1. NbRu2Zn intermetallic in P4/mmm: DFT (r2SCAN) mean Bader basin volume (Nb) 12.3 Å³, mean Bader basin volume (Ru) 17.2 Å³, mean Bader basin volume (Zn) 11.4 Å³
2. Ce2SbO2 in I4/mmm: DFT (r2SCAN) mean Bader basin volume (Ce) 19.1 Å³, mean Bader basin volume (Sb) 40.5 Å³, mean Bader basin volume (O) 12.7 Å³
3. Mg4CuAg3 intermetallic in P4/mmm: DFT (r2SCAN) mean Bader basin volume (Mg) 6.2 Å³, mean Bader basin volume (Cu) 26.1 Å³, mean Bader basin volume (Ag) 29.2 Å³
4. YSc2Zn in Immm: DFT (r2SCAN) mean Bader basin volume (Y) 19.9 Å³, mean Bader basin volume (Sc) 18.7 Å³, mean Bader basin volume (Zn) 32.3 Å³
5. yttrium molybdenum oxide (YMoO3) in Pnma: r²SCAN+U mean Bader basin volume (Y) 12.3 Å³, mean Bader basin volume (Mo) 12.0 Å³, mean Bader basin volume (O) 12.5 Å³
6. Ni8BAs2 in C2/m: DFT (r2SCAN) mean Bader basin volume (Ni) 10.4 Å³, mean Bader basin volume (B) 7.5 Å³, mean Bader basin volume (As) 13.8 Å³
7. C5H7AgO2 in P2_1/c: r²SCAN+rVV10 mean Bader basin volume (Ag) 18.9 Å³, mean Bader basin volume (H) 6.0 Å³, mean Bader basin volume (C) 8.5 Å³, mean Bader basin volume (O) 13.5 Å³
8. C9H9NNaO7PS in P-1: r²SCAN+rVV10 mean Bader basin volume (Na) 8.8 Å³, mean Bader basin volume (C) 7.8 Å³, mean Bader basin volume (P) 4.8 Å³, mean Bader basin volume (O) 17.8 Å³, mean Bader basin volume (N) 10.6 Å³, mean Bader basin volume (H) 5.9 Å³